Crystal & Space group & Theory & Remark & Result \\
\hline
C4 Ge3 Si5 Sn2 & R3m, no. 160 & rev-vdW-DF2 & - & unit cell volume (hexagonal axes) 701.1 Å³; number of atoms in the cell 42 \\
delafossite RhPdO$_{2}$ & - & PET-OMat-S (machine-learned potential) & - & unit cell volume (hexagonal axes, Z = 3) 147.7 Å³; volume per atom 12.31 Å³ \\
AuCu & Pm-3m & HSE06 & - & unit cell volume 29.53 Å³; number of formula units Z 1 \\
WBO3 & P63/m & r2SCAN+U & - & conventional cell volume (Z = 2) 118.2 Å³ \\
Al2 Au1 Cu1 Te4 & I$\bar{4}$2m, no. 121 & HISS & - & cell volume 455.4 Å³; number of formula units Z 2 \\
tellurium monoiodide (TeI) & Aea2, no. 41 & r2SCAN+D3(BJ) & - & volume of the conventional unit cell (16 atoms) 610.6 Å³ \\
2H-copper scandium oxide & - & PBE & - & unit cell volume 104.8 Å³; number of atoms in the cell 8 \\
Cu1 H2 Na1 O2 & Pccm, no. 49 & PBE+D3(BJ) & doubtful: it relaxed to a cell whose proportions differ from the given one's by over 8% & unit-cell volume 107.7 Å³; number of atoms in the cell 12 \\